First-principles data

r2SCAN run on PdAs2 (C2/c), at 300 K finished: wavenumber below which modes carry 50% of the heat in a polycrystal with 100 nm grains = 78 cm^-1, wavenumber below which modes carry 90% of the heat in a polycrystal with 100 nm grains = 173 cm^-1
r²SCAN+rVV10 run on BaTeS3 (#62) finished: density ρ = 4.25 g cm⁻³, decomposition energy ΔE_d (compound minus competing phases) = -33 meV atom⁻¹, cohesive energy = 3.88 eV per atom
LDA run on BaGeAs2 (#122), (110) facet, film 13.2 angstroms in thickness finished: surface electron affinity (EA) = 3.4 eV
r²SCAN+U+rVV10 run on NaFeCl4 (#19) finished: largest sphere-integrated spin magnetic moment = 3.91 Bohr magnetons, average spin splitting in the highest 1 eV of occupied states = 0.009 eV, average spin splitting in the lowest 1 eV of unoccupied states = 0.00 eV, total energy of the lowest non-AM ordering minus that of the lowest AM ordering = 1.0 meV per magnetic atom
LDA run on Cd7S2Se3Te2 (#160) (remark: doubtful: it includes the strain energy of another functional's geometry) finished: formation energy from the elements = -0.5 eV per atom
r²SCAN+U run on hexagonal Rb2MnF6, temp. 300 K finished: wavenumber below which modes carry 50% of the heat in a polycrystal with 100 nm grains = 44 cm^-1, wavenumber below which modes carry 90% of the heat in a polycrystal with 100 nm grains = 96 cm^-1
r²SCAN+rVV10 run on Sr2ScHfAs4 (#10) finished: elastic stiffness constant C46 = 23.2 GPa
phonons alone in r²SCAN, at 300 K run on ScZr6N8 (#225) finished: electron mean free path λ at 300 K (r2SCAN) = 9.1 nm
r2SCAN run on HfRhPdAu (#47) finished: average Bader volume of Hf = 12.2 Å³, average Bader volume of Rh = 17.0 Å³, average Bader volume of Pd = 16.3 Å³, average Bader volume of Au = 18.7 Å³
BLYP run on AuCu5Sn6 (#162) (remark: doubtful: it includes the strain energy of another functional's geometry) finished: formation energy from the elements = 0.2 eV per atom
r2SCAN run on RbKCrO4 (#11) finished: atomic volume = 18 A^3/atom
HSE06 run on Rb2K3WO6 (#12) finished: calculated direct gap E_g^dir = 0.69 eV
r2SCAN run on Zn17Ga2 (#166) finished: plasma energy ħω_p = 5.91 eV, Fermi velocity v_F (rms) = 8.89 ×10⁵ m/s, ρλ = 13.3 ×10⁻¹⁶ Ω m², plasma frequency along the direction where it is lowest = 5.81 eV, max. plasma freq. = 5.96 eV, electrical resistivity times electron mean free path (ρ·λ) for transport along the best axis = 13.1 ×10⁻¹⁶ Ω m²
r²SCAN+rVV10 run on Ag2SiS3(10-1)/ZrSiO4(100) junction finished: work of interfacial separation = 0.460 J/m^2, minimum interfacial distance = 1.70 angstrom, dipole potential step across the interface = 1.12 eV
r2SCAN run on KNaCdSe2 (#119) finished: lowest optical-branch frequency at the BZ center (negative for an imaginary mode) = 42.00 cm^-1, relative permittivity ε_r (electronic contribution, averaged over directions) = 4.740, isotropically averaged refractive index n(λ → ∞) = 2.177
r2SCAN run on ScZrAg4 (#123) finished: V_zz(Sc) = 0.83 ×10²¹ V/m², (V_xx − V_yy)/V_zz at the Sc site = 0.00, magnitude of e²qQ/h at the Sc site = 4.40 MHz, highest NQR transition frequency for Sc = 0.943 MHz, V_zz(Zr) = 3.37 ×10²¹ V/m², (V_xx − V_yy)/V_zz at the Zr site = 0.00
r2SCAN run on Ta2NiRh (#99) finished: imaginary part of the interband dielectric function at 0.5 eV = 66, imaginary part of the interband dielectric function at 0.75 eV = 61, imaginary part of the interband dielectric function at 1 eV = 39, imaginary part of the interband dielectric function at 1.25 eV = 37, imaginary part of the interband dielectric function at 1.5 eV = 28, imaginary part of the interband dielectric function at 2 eV = 26
r2SCAN run on Mg8In3 (#12) finished: mean atoms-in-molecules (AIM) charge on Mg = 1.14 e, mean atoms-in-molecules (AIM) charge on In = -3.04 e
r2SCAN run on GdIr2B2 (#70) finished: Fermi-level density of states = 0.44 per eV per atom
r2SCAN run on Ti6FeZn (#139) finished: compression modulus = 101 GPa
PET-MAD-S 1.6+D3(BJ) (machine-learned potential) run on ordered MgSn0.5Si0.5As2 (#82), Ga_Mg (site 2 of 2), on 1 of 10 sublattice sites finished: substitution energy E_sub = 0.8 eV
r²SCAN and r²SCAN+rVV10 run on BaSr2Sb2 (#164) finished: ε(0) = 13
r²SCAN+rVV10 run on Ca6P3N (#148), temp. 600 K finished: cubic-to-harmonic force ratio in percent at classical thermal displacements = 25, percent 4-phonon contribution to τ⁻¹ of heat-carrying phonons = 11, 100 × κ_C/(κ_P + κ_C) = 25
r²SCAN+rVV10 run on K2WO4 (Pnma), (111) surface finished: E_vac − E_VBM = 5.8 eV